Simulation summary

Calculations on GdHIBr (P63mc) with r2SCAN+rVV10 yield an E_above_hull of 5 meV/atom, a cohesive energy of 3.95 eV/atom, a theoretical density of 6.11 g/cm3 and a formation energy per atom including spin-orbit coupling of -1.550 eV/atom.

With r2SCAN meta-GGA, we obtain for SrV2O6 (P-31m) a minimum V–O interatomic distance of 1.86 Å and a minimum Sr–O interatomic distance of 2.54 Å.

With DFT (PBEsol), we obtain for Rh5Ni2 (I4/mmm) a volume per atom of 12.7 Å³/atom.

Calculations on CaCuIn5 (P4/mmm) with r2SCAN meta-GGA yield a volume per atom of 23.6 Å³/atom.